{"formula": "SnGeO4", "sg": "I-4", "xc": "G₀W₀@r²SCAN", "electrons' onset of fast impact ionisation by G0W0 [eV]": 12.42, "computed band gap by G0W0, as the ionisation rates use it [eV]": 5.77, "lifetime of electrons 15 eV above the conduction bottom by G0W0 [fs]": 3.52}